According to HSE06 hybrid DFT, TiVIr₆ [No. 187] has a cell volume per atom of 13.8 Å3/atom.
At the SG4 level, SrRuPF(100) [No. 129] (14.0 Å slab) shows a near-Fermi-level density of states (DOS, window half-width ≈ 0.2 eV) of 0.294 states/eV per atom.